{"compound": "SrHfSn2O6", "space_group": "F-43m, cubic", "method": "MACE-MPA-0 (machine-learned potential)", "atomic volume [Å³/atom]": 14.0}
{"compound": "NpP2S6", "space_group": "P42/m", "method": "r2SCAN+rVV10 shifted to the HSE06 gap", "calculated offset of the absorption onset above the band gap [eV]": 0.16, "direct absorption edge (α = 10 μm⁻¹) [eV]": 2.53, "direct-transition absorption coefficient α(589 nm) [per μm]": 2.0, "theoretical maximum power conversion efficiency of a 0.5 μm thick solar cell from direct absorption [%]": 22.5}
{"compound": "P42/mnm MgSb2O6(001) on top of P42/mnm MgF2(100), lattice match 2", "method": "r2SCAN+rVV10", "work of separation per unit area [J/m²]": 0.787, "shortest interatomic distance across the interface [Å]": 2.05, "interface dipole [eV]": -1.21}
{"compound": "Tm3B5O12", "space_group": "Pmna", "method": "DFT-r2SCAN", "phonon mean free path at which the normalized cumulative κL reaches 0.5 (BTE with r2SCAN, T = 300 K) [nm]": 78.5, "mean κ_lat at 300 K with no phonon–isotope scattering (r2SCAN phonon BTE) [W/m-K]": 7.62, "r2SCAN BTE 4ph share of heat-carrying phonon scattering at T = 300 K [%]": 5.7}
{"compound": "TmRh4Ge2", "space_group": "Pnma, orthorhombic", "method": "DFT-r2SCAN", "atomic volume [Å³/atom]": 15.3}
{"compound": "Cu2CdSnSe2Te2", "space_group": "Fmm2, orthorhombic", "method": "DFT-PBEsol", "elastic-constant Debye temperature TD [K]": 204.3}
{"compound": "ordered InP0.2Sb0.8", "space_group": "Cmmm, orthorhombic", "method": "DFT-PBEsol", "N(E) within ~0.2 eV of EF [states/eV per atom]": 0.476}
{"compound": "CsCuPdF5", "space_group": "Imma", "method": "r2SCAN shifted to the HSE06 gap", "calculated offset of the absorption onset above the band gap [eV]": 0.09, "direct absorption edge (α = 10 μm⁻¹) [eV]": 3.88, "direct-transition absorption coefficient α(589 nm) [per μm]": 0.00, "theoretical maximum power conversion efficiency of a 0.5 μm thick solar cell from direct absorption [%]": 6.6}
{"compound": "CaLa4Mg2", "space_group": "R-3m, rhombohedral", "method": "DFT-r2SCAN", "imaginary part of the dielectric constant due to interband transitions at 3 eV": 7.4, "imaginary part of the dielectric constant due to interband transitions at 5 eV": 3.3}
{"compound": "B5PAs3Sb", "space_group": "R3m, rhombohedral", "method": "DFT-r2SCAN", "mh* (harmonic average over directions) [m_0]": 0.276}
{"compound": "Ca2MgAs2", "space_group": "Cmc21, orthorhombic", "system": "Ca vacancy (VCa), site 4a at 0 0.03 0, in the growth that favours it most", "method": "r2SCAN+rVV10 with HSE06 band edges", "remark": "further charges may be stable", "energy of defect formation with the Fermi level at the gap centre [eV]": 1.52}
{"compound": "dithallium selenide (Tl2Se)", "space_group": "P-3m1, trigonal", "method": "r2SCAN+rVV10", "CIE L*": 72, "colour parameter a*": 4, "yellowness (b*)": -9, "CIELAB chroma C*": 10}
{"compound": "Ti2MnSi2", "space_group": "Immm, orthorhombic", "method": "DFT-r2SCAN", "mean atoms-in-molecules (AIM) basin volume for Ti [Å3]": 10.8, "mean atoms-in-molecules (AIM) basin volume for Mn [Å3]": 14.0, "mean atoms-in-molecules (AIM) basin volume for Si [Å3]": 18.4}
{"compound": "Ti6PtSb", "space_group": "Pm-3", "method": "DFT-PBEsol", "B0 [GPa]": 148}
{"compound": "SrSc2In3", "space_group": "P4/mmm, tetragonal", "method": "PET-MAD-S 1.6 (machine-learned potential)", "lowest Γ-point phonon frequency excluding acoustic modes (imaginary reported as negative) [1/cm]": 67.44}
{"compound": "Ni4Ir3Zn", "space_group": "C2/m, monoclinic", "method": "DFT-r2SCAN", "Ni 3d projected DOS at the Fermi level (states/eV per Ni atom)": 0.95, "Ir 5d projected DOS at the Fermi level (states/eV per Ir atom)": 0.88, "Zn 3d projected DOS at the Fermi level (states/eV per Zn atom)": 0.017}